## Ba3ZnTa2O9 (P-3m1), electrons
HSE06 with spin–orbit coupling results
max. power factor/τ (T = 300 K): 10 ×10¹⁰ W/(m K² s)
max. power factor/τ (T = 600 K): 30 ×10¹⁰ W/(m K² s)
max. power factor/τ (T = 900 K): 49 ×10¹⁰ W/(m K² s)

## monoclinic Mg₆SeS₅ (C2/m), Al incorporated on the Mg sublattice, 8j site at (0.24, 0.33, 0.75), most favorable growth conditions for the defect
r2SCAN with HSE06 band edges results
midgap formation energy: 0.02 eV

## trigonal Ga₄Al₂O₉ (P3̄c1)
r²SCAN results
heat of formation: -2.47 eV per atom

## I4/mmm TiH₂ (112)/R3̄m Ba₂PCl (101̄4), fit 2
r2SCAN+rVV10 results
remark: this method failed a lab check: work of separation
work of separation: 1.45 J/m^2